Calculated properties

With PET-OMAD-S (machine-learned potential), we obtain for PbCaS2 (R-3m, #166) a cell volume (hexagonal axes, 12 atoms) of 290.8 Å³.
Calculations on CoScC (C2/m, #12) with r²SCAN yield a cell volume (12 atoms) of 144.8 Å³ and a volume per atom of 12.07 Å³.
Calculations on LuSF (I4/m) with r²SCAN yield a cell volume of 477.8 Å³, a number of formula units Z of 8 and a volume per atom of 19.91 Å³.
Calculations on Rb4KF5 (I4/mmm) with HSE yield a cell volume of 447.0 Å³ and a number of formula units Z of 2.